Simulation summary

## rhombohedral AuVS$_2$ [R-3m]
SevenNet-l3i5 (machine-learned potential) results
unit-cell volume (hexagonal axes): 211.0 Å³
number of atoms in the cell: 12
volume per atom: 17.59 Å³

## trirutile LiFe$_2$F$_6$ [P4$_2$nm]
r2SCAN+U results
unit-cell volume: 202.1 Å³
number of atoms in the cell: 18

## orthorhombic ScPb [Cmcm]
DFT (PBEsol) results
conventional cell volume (8 atoms): 195.7 Å³
volume per atom: 24.46 Å³

## orthorhombic RhPd$_5$ [Cmmm]
PET-OMAD-S (machine-learned potential) results
cell volume (Z = 2): 172.4 Å³

## NiAs-type BaO [P63/mmc]
vdW-DF-C09 results
conventional cell volume (4 atoms): 80.58 Å³
volume per atom: 20.14 Å³

## rhombohedral Hf$_2$Zr$_2$CN$_3$ [R-3m]
DFT (PBEsol) results
cell volume V (hexagonal axes, Z = 3): 284.0 Å³

## rock-salt silver monochloride
MACE-MPA-0 (a learned potential that was trained on PBE), at its own relaxed structure and not DFT's results
unit cell volume (8 atoms): 178.1 Å³

## tetragonal HfScN$_2$ [P4/mmm]
AM05 results
cell volume: 44.64 Å³
number of atoms in the cell: 4

## Ni3CuSi6 [R-3m]
DFT (r2SCAN) results
conventional cell volume (hexagonal axes, 30 atoms): 393.0 Å³

## trigonal PdInNiSn$_2$ [P3m1]
DFT (PBEsol) results
cell volume (5 atoms): 96.00 Å³

## Mg2GeO4 [I4/mmm]
hybrid DFT (HSE06) results
volume of the conventional unit cell (14 atoms): 142.9 Å³

## orthorhombic Co$_4$CdB$_4$Pb [Cmmm]
DFT (PBE) results
conventional cell volume (Z = 2): 224.5 Å³

## cubic NiPt$_3$Al$_4$ [Im-3m]
DFT (LDA) results
cell volume V: 215.9 Å³
number of formula units Z: 2

## orthorhombic ordered MgSn$_{0.5}$Ge$_{0.5}$N$_2$ [Pmn2$_1$]
r2SCAN+rVV10 results
unit-cell volume (16 atoms): 202.9 Å³

## monoclinic Ag$_5$PdSn$_2$ [Pm]
DFT (r2SCAN) results
unit cell volume: 145.9 Å³
number of formula units Z: 1

## orthorhombic Ni$_5$Ga$_2$C [Cmm2]
DFT (r2SCAN) results
unit cell volume (128 atoms): 1389 Å³